Compound & Symmetry & Functional & Conventional cell volume (6 atoms) [Å³] \\
\hline
safflorite (CoAs2) & Pnnm, #58 & r2SCAN & 92.10 \\